Computed values

We ran mBEEF on the (100) facet of PrMn2Ge2 (space group I4/mmm) (t_film = 3.9 Å) and found that its density of states within about 0.2 eV of the Fermi level is 1.107 states/eV per atom, its spin polarisation near the Fermi level is 20.18 % and its largest spin moment on one atom is 3.560 μB.
When the (001) facet of La3GeS2 (space group Immm) (t_film = 18.8 Å) is calculated with GGA-PBEsol, the density of states within about 0.2 eV of the Fermi level is 0.368 states/eV per atom.